Computed values

formula	space group	case	theory	remark	result
CrCaB3O7	Cmme, orthorhombic	-	r²SCAN+U	-	effective hole mass along the crystallographic c axis 2.9 m0; hole effective mass along the a axis 3.0 m0; m*h,b 6.4 m0
Pb2IF3	Cmcm, orthorhombic	-	r²SCAN shifted to the HSE06 gap	-	real part of the refractive index for E ∥ a at 589 nm 2.14; refractive index nb at 589 nm 2.03; refractive index for 589 nm light polarised parallel to the c-axis 2.12
CrSrF6	R-3, rhombohedral	-	r²SCAN+U	-	hole effective density of states (Nv) at room temperature 1e+21 cm^-3; valence-band separation Ev1 − Ev2 within the VBM spin channel 0.00 eV; absolute VBM↑–VBM↓ separation 1.60 eV
AuSc2C	P63/mmc, hexagonal	-	DFT (r2SCAN)	-	bandwidth of hyperbolic dispersion 0.00 eV; ⟨ε2^inter⟩ (800–2500 nm) 18
SrBaLi2AsP	P3m1, trigonal	-	DFT (r2SCAN)	-	number of 5p electrons per barium atom in filled states 6.0; VBM-referenced center of mass of the occupied Ba 5p partial DOS -13.13 eV; number of 4s electrons per arsenic atom in filled states 1.7; VBM-referenced center of mass of the occupied As 4s partial DOS -9.27 eV; number of 4p electrons per arsenic atom in filled states 5.0; VBM-referenced center of mass of the occupied As 4p partial DOS -1.20 eV
K2LiAlAs2	Ibam	temperature: 300	hybrid DFT (HSE06)	-	lattice part of the thermal conductivity parallel to c at room temperature (Boltzmann transport theory, HSE06 hybrid DFT) 4.32 W/(m·K)
AsS5Cl	P1	-	r²SCAN+rVV10 shifted to the HSE06 gap	-	refractive index n (λ → ∞) 2.22; high-frequency dielectric constant ε∞ 4.95; real part of the complex refractive index at 589 nm 2.34; birefringence Δn at long wavelengths 0.291; birefringence Δn at 589 nm 0.372; Abbe's number 14
alpha-Al2O3	R-3c	Ge on Al's site next to Hf on Al's site	DFT (r2SCAN)	-	ΔE relative to the closest pair (lowest found, q = +2, d = 3.85 Å) 0.00 eV
Pd	-	-	B3LYP	-	spin magnetic moment of Pd 0.48 μ_B
Cd2HgTe2Se	Cmc21, orthorhombic	-	r²SCAN+rVV10	-	number of 5p electrons per tellurium atom in filled states 5.0; VBM-referenced center of mass of the occupied Te 5p partial DOS -2.01 eV; number of 4p electrons per selenium atom in filled states 5.1; VBM-referenced center of mass of the occupied Se 4p partial DOS -2.43 eV
RuCu2Pb2Sr2O8Cl	P4/mmm, tetragonal	-	r²SCAN+U	-	unsigned quadrupole coupling constant (QCC) of Ru 171 MHz; highest ν_NQR(Ru) 51.4 MHz; EFG tensor eigenvalue Vzz for Cl 2.72 ×10²¹ V/m²; (Vxx − Vyy)/Vzz at the Cl site 0.00; unsigned quadrupole coupling constant (QCC) of Cl 5.37 MHz; highest ν_NQR(Cl) 2.68 MHz
Ru2BaSb2	I4/mmm, tetragonal	-	MACE-MPA-0 (machine-learned potential)	-	cell volume per atom 24.0 A^3/atom
CrBa2Te3	Pnma, orthorhombic	-	r²SCAN+rVV10	-	Ba 5d PDOS at EF (states/eV/Ba atom) 0.10; Cr 3d PDOS at EF (states/eV/Cr atom) 1.24; Te 5s PDOS at EF (states/eV/Te atom) 0.010; Te 5p PDOS at EF (states/eV/Te atom) 0.38
FeTlCs2O4	I-4, tetragonal	-	r²SCAN+U	has imaginary modes	wavenumber of the most imaginary phonon mode -24 cm^-1; ω_max 654 cm^-1
YPb2SbO6	C2/m, monoclinic	-	DFT (r2SCAN)	-	formation energy relative to the convex hull 21 meV atom⁻¹; crystal binding energy relative to isolated atoms 4.99 eV/atom; crystal density 8.35 g/cm3; spin-orbit-corrected formation energy per atom -1.989 eV/atom
ordered Ba0.8Ca0.2O	I4/m, tetragonal	-	hybrid DFT (HSE06)	-	computed bandgap energy 3.52 eV
NaBO2	Cmc21, orthorhombic	+3% uniaxial deformation along [010], cell otherwise fixed	DFT (PBEsol)	-	minimum optical phonon frequency ω_min at the Γ point (imaginary modes negative) 75.04 cm^-1
W6VNb	Cmmm, orthorhombic	-	DFT (r2SCAN)	-	CIE 1976 lightness 79; CIELAB red-green coordinate a* 2; CIELAB b* 3; CIELAB chroma C* 3
PuAgBaSe3	Cmcm, orthorhombic	-	r²SCAN+rVV10	-	local magnetic moment on Pu 4.84 μ_B
amorphous Ge–As–Te–Se (15 at.% Ge, 20 at.% As, 20 at.% Te and 45 at.% Se)	-	-	r²SCAN+rVV10	a learned potential made the glass; this method failed its lab check; its conductivities tend to be low	κAF(300 K) 0.130 W/(m·K); Dth at room temperature 0.103 mm²/s
In2Ir	P4/mmm, tetragonal	-	SevenNet-l3i5 (machine-learned potential)	doubtful: it relaxed to a cell whose proportions differ from the given one's by over 8%	cell volume per atom 21.7 A^3/atom
NbCs3F8	P63mc, hexagonal	-	hybrid DFT (HSE06)	-	computed direct gap Eg^dir 5.21 eV; computed Eg^SOC 5.18 eV
CsAsH	C2/m, monoclinic	-	hybrid DFT (HSE06)	-	computed bandgap energy 1.30 eV
F-43m AlAs(110) on top of F-43m SiGe(110), coincidence cell 2	-	-	r²SCAN+rVV10 with HSE06 band edges	this method missed its lab check	ΔEv (AlAs relative to SiGe) -0.89 eV; ΔEc (AlAs relative to SiGe) 0.08 eV